{"compound": "NaTaSb2", "space_group": "R-3m", "method": "r2SCAN+rVV10", "net magnetic moment μ [Bohr magnetons per atom]": 0.0}